At the PBEsol level, Cu$_3$Hf$_3$InMg$_3$Zn$_2$ (Imm2) shows an avg. distance from In to its 8 NNs of 2.864 angstrom.